We ran MACE-MPA-0 (machine-learned potential) on BiSbSe3 (R3m) (remark: doubtful: it relaxed to a cell whose proportions differ from the given one's by over 8%) and found that its cell volume V (hexagonal axes) is 402.3 Å³ and its number of formula units Z is 3.